Computed values

r²SCAN gives IrPd₂Te₂ [No. 72] a unit cell volume of 393.4 Å³ and a number of formula units Z of 4.